| formula | symmetry | system | theory | result |
|---|---|---|---|---|
| N3VZr2 | Immm, no. 71 | - | PBEsol | net moment 0.20 μB per atom |
| GaAlTe2 | P-6m2 | at 600 K | r²SCAN+rVV10 | lattice thermal conductivity (a) 8.5 W/(m K); lattice thermal conductivity (b) 8.5 W/(m K); lattice thermal conductivity (c) 0.50 W/(m K) |
| GaAlAsP | R3m | - | r2SCAN | highest phonon frequency 455 cm-1; highest longitudinal phonon frequency at gamma 455 cm-1; mean phonon frequency 245 cm-1; Debye temperature of the mean phonon frequency 469 K; widest phonon gap 12 cm-1; zero point energy 45.5 meV/atom |
| InN(11-20) [P6_3mc] on a CdS(110) [F-43m] substrate | - | - | r²SCAN+rVV10 with HSE06 band edges | valence offset (film less substrate) 0.16 eV; conduction offset (film less substrate) -1.26 eV |
| C7H7Cl2N | P2_1/c, no. 14 | - | r²SCAN+rVV10 shifted to the HSE06 gap | refractive index at 589 nm (at 7° from c) 1.67; refractive index at 589 nm (along b) 1.82; refractive index at 589 nm (nearly perpendicular to the bc plane) 1.90 |
| triclinic magnesium pyrovanadate | - | (010)-plane biaxial strain: -2% | PBEsol | lowest optical phonon at the zone centre (negative if imaginary) 70.95 cm⁻¹; mean electronic relative permittivity 4.098; long-wavelength refractive index (mean over directions) 2.024 |
| SbSiTe3 | R-3, no. 148 | at T = 600 K | r²SCAN+rVV10 | cubic forces at classical thermal displacements percent of harmonic 26; four phonon percent of heat carrying phonons scattering 12; tunnelling percent of conductivity 14 |
| Ni4Sc3Si4 | Immm, no. 71 | - | r2SCAN | bulk modulus 151 GPa |
| Ca2GaP3Pd7 | I-4m2, no. 119 | - | r2SCAN | electrons per atom (filled shells, Pd 4d) 9.3; band centre from the Fermi level (filled shells, Pd 4d) -3.46 eV; electrons per atom (filled shells, Ga 4s) 1.3; band centre from the Fermi level (filled shells, Ga 4s) -6.67 eV; electrons per atom (filled shells, Ga 4p) 2.0; band centre from the Fermi level (filled shells, Ga 4p) -4.00 eV |
| Sr2GeO4 | P21/c | N on O's site, site 4e at 0.28 0.52 0.06, in the growth that favours it most | r²SCAN with HSE06 band edges | formation energy with Fermi level in mid gap 2.26 eV |
| Sr12Ag6In | Im-3 | - | r2SCAN | energy of formation -0.22 eV per atom |
| Cl12FeRb4Te | P4/mmm, no. 123 | - | r²SCAN+U+rVV10 | magnetisation 0.096 T; spin polarisation at Fermi level 73 % |